Computed values

[r2SCANh] AgIn7V7O32Cl (P1, #1): unit cell volume = 655.7 Å³, number of atoms in the cell = 48
[r2SCAN] Zr3HfMg3 (P6_3/m, #176): unit cell volume = 314.4 Å³, number of atoms in the cell = 14
[PBEsol] ordered In0.25Ga0.25Al0.5N (P3m1, #156): unit cell volume (16 atoms) = 190.0 Å³
[WC] TaNbWRu (P4mm): cell volume V (Z = 1) = 64.40 Å³, volume per atom = 16.10 Å³
[PET-OMAD-S+D3(BJ) (machine-learned potential)] Sr2SeI2 (C2/m, #12): conventional cell volume = 352.0 Å³, number of formula units Z = 2
[PBE] NbTl3Se4 (I-43m, #217): unit cell volume (Z = 2) = 520.1 Å³
[HSE06] CdMg3S3Se (Pmmm, #47): unit cell volume = 151.5 Å³, number of formula units Z = 1
[r2SCAN+rVV10] zinc-blende GeC (F-43m): unit cell volume (8 atoms) = 94.93 Å³
[r2SCAN] Rh4Co4W (Cm, #8) (remark: doubtful): unit cell volume (18 atoms) = 232.5 Å³
[PET-OMat-S (machine-learned potential)] CsCl-type GaNi: volume of the conventional unit cell (2 atoms) = 24.71 Å³
[r2SCAN] PbCuY (P6_3mc, #186): volume of the unit cell = 134.4 Å³, number of atoms in the cell = 6
[vdW-DF] La2ScCu (P4mm): volume of the conventional unit cell = 112.7 Å³, number of atoms in the cell = 4, volume per atom = 28.19 Å³
[r2SCAN] Ti4Sr3O11 (Cmmm, #65): volume of the conventional unit cell (Z = 2) = 422.6 Å³
[LDA] AlBAs2 (P-3m1, #164): unit cell volume (8 atoms) = 136.3 Å³, volume per atom = 17.04 Å³
[r2SCAN] MoTa2C2 (P6_3/mmc, #194): cell volume V (10 atoms) = 123.2 Å³
[r2SCAN] CaGeTe2 (Imma, #74): cell volume V (Z = 8) = 959.4 Å³
[r2SCAN] Zr3CuAl3Si2 (P-62m): unit-cell volume = 149.1 Å³, number of formula units Z = 1
[PET-MAD-S 1.6+D3(BJ) (machine-learned potential)] Hf2PtSe4Te2 (Cm): volume of the conventional unit cell (Z = 2) = 458.7 Å³
[MACE-MPA-0 (machine-learned potential)] Cu2YMg (P6_3/mmc, #194): unit cell volume (8 atoms) = 152.2 Å³
[PBE+U] Ga3NiEu (Pm-3m, #221): unit cell volume = 276.6 Å³, number of atoms in the cell = 15, volume per atom = 18.44 Å³
[PBEsol] Ti3Mo2Pt (Cmmm): volume of the conventional unit cell = 363.6 Å³, number of atoms in the cell = 24
[r2SCAN] Pt5Gd (P6/mmm, #191): unit cell volume (Z = 1) = 108.8 Å³
[MS-B86bl] Hf2TeSe (Pc, #7): volume of the unit cell = 169.4 Å³, number of formula units Z = 2
[r2SCAN+rVV10] Cs4HgCl6 (P4/mnc): conventional cell volume (22 atoms) = 763.0 Å³